We ran r2SCAN+rVV10 on TiSn(PO4)2 in P21/m and found that its electron DOS effective mass is 10 m_e, its effective density of states in the conduction band at 300 K is 7.9e+20 per cm³, its energy distance from the lowest conduction band to the next is 0.00 eV, its effective mass of a hole (m*h) is 4.1 m_e, its valence-band density-of-states effective mass is 6.3 m_e and its effective density of states for holes at T = 300 K is 4e+20 per cm³.